r2SCAN+U predicts that Rb3ZnNi2F9 (space group P-3m1) has a ratio of bulk modulus to shear modulus of 1.89, a longitudinal sound velocity of 5.41 km s⁻¹, a shear sound velocity of 3.01 km s⁻¹, an average sound velocity of 3.35 km s⁻¹, a Debye characteristic temperature of 418 K and a κ_min of 1.1 W/(m·K).

r2SCAN meta-GGA gives Ca2Cu3AuGa4 (space group P-4m2) (remark: metallic, and in good metals electrons carry most of the heat) a ratio of bulk modulus to shear modulus of 2.65, a longitudinal sound velocity of 4.19 km s⁻¹, a shear sound velocity of 2.10 km s⁻¹, an average sound velocity of 2.36 km s⁻¹, a Debye characteristic temperature of 268 K and a κ_min of 0.68 W/(m·K).

r2SCAN+rVV10 predicts that Tl3CrS3 (space group P2_1/m) has a ratio of bulk modulus to shear modulus of 1.86, a longitudinal sound velocity of 2.79 km s⁻¹, a shear sound velocity of 1.56 km s⁻¹, an average sound velocity of 1.74 km s⁻¹, a Debye characteristic temperature of 179 K and a κ_min of 0.40 W/(m·K).

r2SCAN+rVV10 predicts that Ba2IrZn (space group R3m) (remark: metallic, and in good metals electrons carry most of the heat) has a ratio of bulk modulus to shear modulus of 3.50, a longitudinal sound velocity of 2.22 km s⁻¹, a shear sound velocity of 1.01 km s⁻¹, an average sound velocity of 1.14 km s⁻¹, a Debye characteristic temperature of 103 K and a κ_min of 0.22 W/(m·K).

r2SCAN meta-GGA predicts that Ca2Co12P7 (space group P-6) (remark: metallic, and in good metals electrons carry most of the heat) has a ratio of bulk modulus to shear modulus of 1.67, a longitudinal sound velocity of 7.00 km s⁻¹, a shear sound velocity of 4.04 km s⁻¹, an average sound velocity of 4.49 km s⁻¹, a Debye characteristic temperature of 587 K and a κ_min of 1.6 W/(m·K).

r2SCAN meta-GGA gives Ag3PtF7 (space group Cm) a ratio of bulk modulus to shear modulus of 4.76, a longitudinal sound velocity of 3.00 km s⁻¹, a shear sound velocity of 1.22 km s⁻¹, an average sound velocity of 1.38 km s⁻¹, a Debye characteristic temperature of 168 K and a κ_min of 0.51 W/(m·K).

r2SCAN+rVV10 gives C8H9F8N4NiP (space group C2/c) a ratio of bulk modulus to shear modulus of 2.67, a longitudinal sound velocity of 4.73 km s⁻¹, a shear sound velocity of 2.36 km s⁻¹, an average sound velocity of 2.65 km s⁻¹, a Debye characteristic temperature of 376 K and a κ_min of 1.2 W/(m·K).

r2SCAN+rVV10 gives RbCdI3·H2O (space group Cc) a ratio of bulk modulus to shear modulus of 2.74, a longitudinal sound velocity of 2.14 km s⁻¹, a shear sound velocity of 1.06 km s⁻¹, an average sound velocity of 1.19 km s⁻¹, a Debye characteristic temperature of 115 K and a κ_min of 0.25 W/(m·K).

r2SCAN meta-GGA predicts that LaMg2GaSn (space group I4mm) (remark: metallic, and in good metals electrons carry most of the heat) has a ratio of bulk modulus to shear modulus of 1.91, a longitudinal sound velocity of 4.34 km s⁻¹, a shear sound velocity of 2.41 km s⁻¹, an average sound velocity of 2.69 km s⁻¹, a Debye characteristic temperature of 274 K and a κ_min of 0.60 W/(m·K).

r2SCAN meta-GGA gives YbAu (space group Pm-3m) (remark: metallic, and in good metals electrons carry most of the heat) a ratio of bulk modulus to shear modulus of 2.56, a longitudinal sound velocity of 2.88 km s⁻¹, a shear sound velocity of 1.46 km s⁻¹, an average sound velocity of 1.63 km s⁻¹, a Debye characteristic temperature of 172 K and a κ_min of 0.40 W/(m·K).

r2SCAN+rVV10 predicts that Ba2Te3O8 (space group C2/c) has a ratio of bulk modulus to shear modulus of 2.15, a longitudinal sound velocity of 2.43 km s⁻¹, a shear sound velocity of 1.30 km s⁻¹, an average sound velocity of 1.45 km s⁻¹, a Debye characteristic temperature of 150 K and a κ_min of 0.33 W/(m·K).

r2SCAN meta-GGA gives Sc5ZrCo6 (space group Cmmm) (remark: metallic, and in good metals electrons carry most of the heat) a ratio of bulk modulus to shear modulus of 1.58, a longitudinal sound velocity of 5.80 km s⁻¹, a shear sound velocity of 3.40 km s⁻¹, an average sound velocity of 3.77 km s⁻¹, a Debye characteristic temperature of 449 K and a κ_min of 1.1 W/(m·K).

r2SCAN meta-GGA predicts that BaSr2RuO5 (space group Immm) (remark: metallic, and in good metals electrons carry most of the heat) has a ratio of bulk modulus to shear modulus of 2.00, a longitudinal sound velocity of 5.73 km s⁻¹, a shear sound velocity of 3.14 km s⁻¹, an average sound velocity of 3.50 km s⁻¹, a Debye characteristic temperature of 421 K and a κ_min of 1.1 W/(m·K).

r2SCAN meta-GGA predicts that Ti2Ge (space group Pnma) (remark: metallic, and in good metals electrons carry most of the heat) has a ratio of bulk modulus to shear modulus of 1.80, a longitudinal sound velocity of 6.21 km s⁻¹, a shear sound velocity of 3.51 km s⁻¹, an average sound velocity of 3.90 km s⁻¹, a Debye characteristic temperature of 462 K and a κ_min of 1.2 W/(m·K).

r2SCAN meta-GGA predicts that TiAgIn2 (space group P4/mmm) (remark: metallic, and in good metals electrons carry most of the heat) has a ratio of bulk modulus to shear modulus of 2.05, a longitudinal sound velocity of 4.20 km s⁻¹, a shear sound velocity of 2.28 km s⁻¹, an average sound velocity of 2.55 km s⁻¹, a Debye characteristic temperature of 282 K and a κ_min of 0.67 W/(m·K).

r2SCAN meta-GGA predicts that HfTiRh (space group P4/nmm) (remark: metallic, and in good metals electrons carry most of the heat) has a ratio of bulk modulus to shear modulus of 2.23, a longitudinal sound velocity of 4.93 km s⁻¹, a shear sound velocity of 2.61 km s⁻¹, an average sound velocity of 2.92 km s⁻¹, a Debye characteristic temperature of 338 K and a κ_min of 0.86 W/(m·K).